DFT results

formula & space group & system & lab value & theory & remark & result \\
\hline
NaPb2CoO6 & P6_3/mcm, No. 193 & - & - & r²SCAN & - & density 6.52 g/cm³; energy above competing phases 34 meV/atom; cohesive energy 4.05 eV/atom \\
YMnSi & P4/nmm, No. 129 & - & - & GGA-PBE & - & density 5.17 g/cm³; cohesive energy 4.80 eV/atom; states at Fermi level 0.76 per eV per atom \\
LiMgIn4 & P4/mmm, No. 123 & - & - & r²SCAN & - & share of sunlight that a flat surface absorbs 14 %; plasmonic quality −ε1/ε2 at 300 nm 2.91; reflectance at 300 nm 82 %; transmittance of daylight through a film 10 nm thick 17 % \\
AgCoCl2 & P-3m1, No. 164 & - & - & r2SCAN+rVV10 & - & volume 18.2 Å³ per atom \\
CdCl2 & Pnnm, No. 58 & using the CaCl2 cell parameters & - & PET-OMAD-S (machine-learned potential) & - & shear modulus (Hill average) 7.11 GPa; Young's modulus (Hill average) 18.52 GPa; Poisson's ratio (Hill average) 0.302; longitudinal speed of sound in a polycrystal 2.616 km/s; transverse speed of sound in a polycrystal 1.394 km/s; elastic Debye temperature 153.2 K \\
TaRuCo2 & P4/mmm & - & - & r²SCAN & - & volume 12.7 Å³ per atom \\
MgPtSn & R-3m & - & - & r²SCAN & - & volume 20.9 Å³ per atom \\
3R-WS2 & R3m & sheet, 4 layers & - & PBE+D3(BJ) & doubtful & surface electron affinity 3.86 eV \\
LiGaGeO4 & P4122 & - & - & r2SCAN+rVV10 & - & hole mass in the heaviest direction 4.86 mₑ; holes' distance to the next band at their edge 0.06 eV; electrons' least distance to the next band, among the states near their edge 2.07 eV; holes' least distance to the next band, among the states near their edge 0.00 eV; distance from the electrons' edge to the other spin's 0.00 eV; distance from the holes' edge to the other spin's 0.00 eV \\
HfMnSb2 & P-3m1, No. 164 & transition: Curie & - & r2SCAN linear response & - & Curie-Weiss temperature by linear response 470 K; magnon bandwidth by linear response 104 meV; spin-wave stiffness by linear response 255 meV Å² \\
KBF4 & P-42_1c, No. 114 & - & - & r²SCAN & - & magnetic moment 0.00 μB per atom \\
Ba2Pt & R-3m, No. 166 & - & - & r²SCAN & - & density 5.66 g/cm³; cohesive energy 3.97 eV/atom; states at Fermi level 0.46 per eV per atom \\
C15 TaV2 & Fd-3m, No. 227 & double counting: fixed, kelvin: 600 & TaV2 (C-15, Fd-3m): band gap 0 eV (a metal, no gap) & PBEsol+DMFT at 600 K with a fixed double counting, paramagnetic & - & paramagnet's gap by DMFT 0.0 eV; mass enhancement by DMFT 1.1; electronic heat capacity coefficient γ by DMFT, per formula unit 16.8 mJ/(mol K²); paramagnet's largest lasting local moment along one axis by DMFT 0.2 μB; largest instantaneous local moment along one axis by DMFT 1.85 μB \\
LiYSiO4 & Cmcm & - & - & r²SCAN & - & formation energy -3.20 eV per atom \\
CaCrSiO4 & F222 & - & - & r2SCAN+rVV10 & - & magnetic moment 0.00 μB per atom \\
L12 AuCu3 & Pm-3m & at 8 GPa & - & GGA-PBEsol & doubtful & mean Fermi velocity 8.314 10⁵ m/s \\
Na2H(OH) & R3m, No. 160 & - & - & r²SCAN & - & density 1.46 g/cm³; energy above competing phases 69 meV/atom \\
Ba2Co2As2Cl & I4/mmm, No. 139 & u: 8.1, double counting: following, kelvin: 600 & - & PBEsol+DMFT at 600 K with U = 8.1 eV, paramagnetic & - & paramagnet's gap by DMFT 0.0 eV; mass enhancement by DMFT 1.6; electronic heat capacity coefficient γ by DMFT, per formula unit 30.9 mJ/(mol K²); paramagnet's largest lasting local moment along one axis by DMFT 0.4 μB; largest instantaneous local moment along one axis by DMFT 1.43 μB \\
NaSn & P4/mmm, No. 123 & - & - & GGA-PBEsol & - & elastic constant C33 58.77 GPa; elastic constant C44 17.09 GPa; Poisson's ratio (Hill average) 0.246; longitudinal speed of sound in a polycrystal 3.576 km/s; transverse speed of sound in a polycrystal 2.075 km/s; elastic Debye temperature 233.7 K \\
KBaHgBi & F-43m, No. 216 & - & - & HSE & - & formation energy -0.70 eV per atom \\
CsSeCN & P4/nmm & - & - & r2SCAN+rVV10 & - & density 3.42 g/cm³; energy above competing phases 160 meV/atom; cohesive energy 4.44 eV/atom \\
AgCdScI6 & P312 & - & - & r2SCAN+rVV10 & - & density 5.54 g/cm³; energy above competing phases 76 meV/atom; cohesive energy 2.80 eV/atom \\
CsCaBi & P6_3/mmc, No. 194 & - & - & HSE & - & theoretical least direct gap 0.65 eV \\
RaAgSeF & Cmme, No. 67 & - & - & HSE & - & formation energy -2.10 eV per atom \\
MgHgS2 & P-4m2, No. 115 & ε_[001] = -2%, uniaxial & - & GGA-PBEsol & - & volume 23.8 Å³ per atom \\
Na2PtH3 & P4_2/mmc, No. 131 & - & - & isotropic Eliashberg theory in PBEsol & - & superconducting temperature by isotropic Eliashberg theory 0.0 K \\
Hf4CN & Cmmm & 1 + 1 superlattice & - & r²SCAN & - & theoretical band gap 0.00 eV \\
PaB4 & P4/mbm, No. 127 & - & - & GGA-PBE & - & density 9.02 g/cm³; energy above competing phases -153 meV/atom; cohesive energy 7.02 eV/atom; states at Fermi level 0.52 per eV per atom \\
Li3As & P63/mmc & - & - & GGA-PBEsol & - & bulk modulus 36 GPa \\
Zr3TiO6Se2 & Pm, No. 6 & - & - & MACE-MPA-0+D3(BJ) (machine-learned potential) & - & lowest optical phonon at the zone centre (negative if imaginary) -139.1 cm⁻¹ \\
NaLiCO3 & P-6c2, No. 188 & - & - & HSE06+D3 & - & formation energy -1.92 eV per atom \\
MoP & P-6m2 & - & - & GGA-PBEsol & - & lowest optical phonon at the zone centre (negative if imaginary) 409.4 cm⁻¹ \\